DFT results

formula; symmetry; case; functional; remark; result
zircon-type HfO4Si; -; O vacancy next to a Si vacancy; HSE06; "v_O–v_Si can rearrange into a lower defect; v_Si(-4) may not be converged; v_Si can rearrange into a lower defect"; "Eb ((V_O-V_Si) (q = -2) formed from V_O (q = +2) + V_Si (q = -4), energy released on pairing) 5.89 eV; Eb ((V_O-V_Si) (q = -3) formed from V_O (q = +1) + V_Si (q = -4), energy released on pairing) 3.40 eV"
In2Ga3N2As3; Imm2; -; r2SCAN; -; lowest q = 0 optical phonon frequency ν_opt (minus sign if imaginary) 48.92 cm^-1
Cu2GaBSe4; I-4; electrons; HSE06 with spin–orbit coupling; -; "thermoelectric power at 600 K and a carrier density of 1e+18 cm⁻³ -364 uV/K; thermoelectric power at 600 K and a carrier density of 1e+19 cm⁻³ -189 uV/K; thermoelectric power at 600 K and a carrier density of 1e+20 cm⁻³ -109 uV/K"
trigonal C3Ta2Ti4; P3m1; -; PBEsol; -; lowest q = 0 optical phonon frequency ν_opt (minus sign if imaginary) -83.85 cm^-1